r²SCAN run on YGdKCl₄ (P1) finished: cell volume V = 746.8 Å³, number of atoms in the cell = 28, volume per atom = 26.67 Å³
BLYP run on NiYGe₃ (Cmmm) finished: unit cell volume (Z = 4) = 389.4 Å³, volume per atom = 19.47 Å³
PBEsol run on CuYNa₂I₅Br (P1) finished: cell volume V (Z = 1) = 355.4 Å³
r²SCAN run on KBrF₆ (R3̄m) finished: volume of the unit cell (hexagonal axes) = 381.8 Å³, number of atoms in the cell = 24, volume per atom = 15.91 Å³
PBE run on rock-salt RbBr (Fm-3m) finished: volume of the unit cell (8 atoms) = 346.2 Å³
PBE run on WAlGaO₆ (P4̄2₁m) finished: volume of the conventional unit cell = 186.3 Å³, number of formula units Z = 2
r²SCAN run on AlB3N3Sb (R3m) finished: volume of the conventional unit cell (hexagonal axes) = 241.7 Å³, number of formula units Z = 3, volume per atom = 10.07 Å³
optB88-vdW run on SnPS₃ (R3̄) finished: unit cell volume (hexagonal axes) = 739.6 Å³, number of formula units Z = 6, volume per atom = 24.65 Å³
r2SCANh run on montebrasite (LiAlPO₅H) finished: unit cell volume = 159.5 Å³, number of atoms in the cell = 18, volume per atom = 8.860 Å³
PBE run on ZnCd₅O₆ (P6̄m2) finished: volume of the conventional unit cell = 185.0 Å³, number of atoms in the cell = 12
PBE run on zincblende ZnS finished: unit cell volume (8 atoms) = 161.6 Å³
PBEsol run on CaZn5P4 (P-3m1) finished: unit cell volume = 173.7 Å³, number of formula units Z = 1
r²SCAN run on W₄VSi₃ (I4/mcm) finished: unit cell volume = 445.9 Å³, number of atoms in the cell = 32, volume per atom = 13.93 Å³
PET-MAD-S 1.6 (machine-learned potential) run on InScN₂ (R3̄m) finished: unit cell volume (hexagonal axes) = 142.8 Å³, number of formula units Z = 3
PET-OMat-S (machine-learned potential) run on Fe₄TaHf (P6₃mc) finished: unit cell volume (Z = 2) = 161.8 Å³
PW91 run on Ti (Fm-3m) finished: unit cell volume = 69.45 Å³, number of atoms in the cell = 4, volume per atom = 17.36 Å³
MACE-MPA-0 (machine-learned potential) run on CrZr₂N₃ (Immm) finished: volume of the conventional unit cell = 134.1 Å³, number of atoms in the cell = 12, volume per atom = 11.17 Å³
r²SCAN run on AlNi₆Ta (P6₃/mmc) finished: unit cell volume = 183.0 Å³, number of atoms in the cell = 16
PBE run on ScH₂ (Pnma) finished: cell volume V (Z = 4) = 105.5 Å³
r2SCAN+U run on Cs₃NiO₆ (P1̄) finished: cell volume (20 atoms) = 464.0 Å³, volume per atom = 23.20 Å³
PET-MAD-S 1.6 (machine-learned potential) run on Ga₂AlB₆ (R3̄m) finished: unit cell volume (hexagonal axes, 27 atoms) = 247.7 Å³, volume per atom = 9.174 Å³
mBEEF run on ZnPd₂Ni (Fm3̄m) finished: unit cell volume = 213.7 Å³, number of atoms in the cell = 16, volume per atom = 13.35 Å³
optB88-vdW run on GaW₆Ti (Amm2) finished: cell volume V = 254.6 Å³, number of formula units Z = 2
r²SCAN run on Ti₂GeAs₃ (P4̄m2) finished: conventional cell volume (Z = 1) = 100.3 Å³, volume per atom = 16.72 Å³
PBEsol run on Mg2HfZrO6 (Fm-3m) finished: unit-cell volume = 533.2 Å³, number of formula units Z = 4, volume per atom = 13.33 Å³
rev-vdW-DF2 run on Ge2InGaTe5 (P3m1) finished: unit cell volume (9 atoms) = 254.1 Å³
PBEsol run on Cd₂Pt (Fm3̄m) finished: cell volume = 254.8 Å³, number of formula units Z = 4, volume per atom = 21.23 Å³
PET-OMAD-S (machine-learned potential) run on antifluorite Mg₂Ge finished: unit-cell volume = 257.1 Å³, number of formula units Z = 4
SevenNet-l3i5 (machine-learned potential) run on PbCrO₄ (Cmmm) finished: unit cell volume (Z = 2) = 146.4 Å³
HISS run on NiAl (Cmmm) finished: unit cell volume = 162.6 Å³, number of atoms in the cell = 12
rigid-ion Morse (force field) run on ZrSi2O6 (C222) finished: cell volume = 319.3 Å³, number of atoms in the cell = 18
PBEsol run on ZrSb2 (Fddd) finished: unit cell volume = 551.7 Å³, number of atoms in the cell = 24, volume per atom = 22.99 Å³